DFT results

Within r²SCAN+rVV10, triclinic C24H24N4O4Si in P-1 is found to have an average volume of nitrogen atoms by Bader partitioning of 14.2 Å3, an average volume of hydrogen atoms by Bader partitioning of 6.6 Å3, an average volume of silicon atoms by Bader partitioning of 2.7 Å3, an average volume of carbon atoms by Bader partitioning of 10.1 Å3 and an average volume of oxygen atoms by Bader partitioning of 16.3 Å3.
Within r²SCAN, tetragonal Sn3AlIr4Y2 in P-4m2 is found to have an average volume of yttrium atoms by Bader partitioning of 16.2 Å3, an average volume of iridium atoms by Bader partitioning of 26.6 Å3, an average volume of aluminum atoms by Bader partitioning of 7.5 Å3 and an average volume of tin atoms by Bader partitioning of 18.6 Å3.
Within r²SCAN+rVV10, triclinic C10H16Cu3N10Zn in P-1 is found to have an average volume of copper atoms by Bader partitioning of 12.5 Å3, an average volume of zinc atoms by Bader partitioning of 11.4 Å3, an average volume of carbon atoms by Bader partitioning of 10.5 Å3, an average volume of nitrogen atoms by Bader partitioning of 17.0 Å3 and an average volume of hydrogen atoms by Bader partitioning of 5.1 Å3.
Within r²SCAN, orthorhombic PtTbSi in Pnma is found to have an average volume of terbium atoms by Bader partitioning of 15.8 Å3, an average volume of platinum atoms by Bader partitioning of 24.4 Å3 and an average volume of silicon atoms by Bader partitioning of 15.9 Å3.
Within r²SCAN+U, NiSc2GeO6 in R3 is found to have an average volume of nickel atoms by Bader partitioning of 9.0 Å3, an average volume of scandium atoms by Bader partitioning of 8.5 Å3, an average volume of germanium atoms by Bader partitioning of 6.2 Å3 and an average volume of oxygen atoms by Bader partitioning of 12.2 Å3.
Within r²SCAN, Ir2HfGa in P4/mmm is found to have an average volume of iridium atoms by Bader partitioning of 19.7 Å3, an average volume of hafnium atoms by Bader partitioning of 11.3 Å3 and an average volume of gallium atoms by Bader partitioning of 11.7 Å3.
Within r²SCAN, monoclinic RbLaS2O8 in P2/c is found to have an average volume of rubidium atoms by Bader partitioning of 27.2 Å3, an average volume of lanthanum atoms by Bader partitioning of 18.1 Å3, an average volume of sulfur atoms by Bader partitioning of 3.6 Å3 and an average volume of oxygen atoms by Bader partitioning of 17.2 Å3.
Within r²SCAN, tetragonal Sn2AuPdBa in P4/nmm is found to have an average volume of barium atoms by Bader partitioning of 26.4 Å3, an average volume of palladium atoms by Bader partitioning of 24.6 Å3, an average volume of gold atoms by Bader partitioning of 26.5 Å3 and an average volume of tin atoms by Bader partitioning of 24.5 Å3.
Within r²SCAN, Ti5Fe4Ag in P4/mmm is found to have an average volume of titanium atoms by Bader partitioning of 10.3 Å3, an average volume of iron atoms by Bader partitioning of 16.7 Å3 and an average volume of silver atoms by Bader partitioning of 21.6 Å3.
NbC in P63/mmc was studied in r²SCAN, where its average volume of niobium atoms by Bader partitioning equals 11.0 Å3 and its average volume of carbon atoms by Bader partitioning equals 11.5 Å3.
Au5In2Sb2 in P-1 was studied in r²SCAN, where its average volume of gold atoms by Bader partitioning equals 24.3 Å3, its average volume of indium atoms by Bader partitioning equals 19.2 Å3 and its average volume of antimony atoms by Bader partitioning equals 22.8 Å3.
PdPt in Pmmn was studied in r²SCAN, where its average volume of palladium atoms by Bader partitioning equals 14.3 Å3 and its average volume of platinum atoms by Bader partitioning equals 16.0 Å3.
Within r²SCAN, orthorhombic In7Mg5La in Imm2 is found to have an average volume of lanthanum atoms by Bader partitioning of 26.9 Å3, an average volume of magnesium atoms by Bader partitioning of 7.9 Å3 and an average volume of indium atoms by Bader partitioning of 35.9 Å3.
Within r²SCAN+U, tetragonal cobalt gallate in P4122 is found to have an average volume of cobalt atoms by Bader partitioning of 8.6 Å3, an average volume of gallium atoms by Bader partitioning of 7.8 Å3 and an average volume of oxygen atoms by Bader partitioning of 11.9 Å3.
tetragonal Rh5Sc4Y in P4/mmm was studied in r²SCAN, where its average volume of yttrium atoms by Bader partitioning equals 14.2 Å3, its average volume of scandium atoms by Bader partitioning equals 10.2 Å3 and its average volume of rhodium atoms by Bader partitioning equals 23.4 Å3.
monoclinic vanadium oxydifluoride in Cc was studied in r²SCAN+U, where its average volume of vanadium atoms by Bader partitioning equals 7.1 Å3, its average volume of oxygen atoms by Bader partitioning equals 15.2 Å3 and its average volume of fluorine atoms by Bader partitioning equals 13.7 Å3.
orthorhombic Pd2CaP in Pnma was studied in r²SCAN, where its average volume of calcium atoms by Bader partitioning equals 12.6 Å3, its average volume of palladium atoms by Bader partitioning equals 19.6 Å3 and its average volume of phosphorus atoms by Bader partitioning equals 17.3 Å3.
tetragonal Cu2Pt5Y3 in P4/mbm was studied in r²SCAN, where its average volume of yttrium atoms by Bader partitioning equals 14.1 Å3, its average volume of platinum atoms by Bader partitioning equals 22.7 Å3 and its average volume of copper atoms by Bader partitioning equals 11.6 Å3.
antarcticite (CaCl2·6H2O) was studied in r²SCAN+rVV10, where its average volume of calcium atoms by Bader partitioning equals 11.6 Å3, its average volume of oxygen atoms by Bader partitioning equals 16.9 Å3, its average volume of hydrogen atoms by Bader partitioning equals 2.1 Å3 and its average volume of chlorine atoms by Bader partitioning equals 31.4 Å3.
Within r²SCAN, tetragonal Ga3V5 in I4/mcm is found to have an average volume of vanadium atoms by Bader partitioning of 12.1 Å3 and an average volume of gallium atoms by Bader partitioning of 17.4 Å3.
triclinic RbGe2SbCl8 in P-1 was studied in r²SCAN+rVV10, where its average volume of rubidium atoms by Bader partitioning equals 27.2 Å3, its average volume of germanium atoms by Bader partitioning equals 21.0 Å3, its average volume of antimony atoms by Bader partitioning equals 18.6 Å3 and its average volume of chlorine atoms by Bader partitioning equals 31.3 Å3.
Within r²SCAN+rVV10, monoclinic Y2LaRb3Te6 in C2/m is found to have an average volume of rubidium atoms by Bader partitioning of 29.9 Å3, an average volume of lanthanum atoms by Bader partitioning of 23.6 Å3, an average volume of yttrium atoms by Bader partitioning of 16.8 Å3 and an average volume of tellurium atoms by Bader partitioning of 51.6 Å3.
Within r²SCAN+rVV10, rhombohedral V2Ba3Se8 in R-3m is found to have an average volume of barium atoms by Bader partitioning of 27.9 Å3, an average volume of vanadium atoms by Bader partitioning of 10.6 Å3 and an average volume of selenium atoms by Bader partitioning of 34.5 Å3.
tetragonal Pa2AcCeO8 in I-4m2 was studied in r²SCAN, where its average volume of cerium atoms by Bader partitioning equals 16.7 Å3, its average volume of actinium atoms by Bader partitioning equals 19.6 Å3, its average volume of protactinium atoms by Bader partitioning equals 15.5 Å3 and its average volume of oxygen atoms by Bader partitioning equals 13.0 Å3.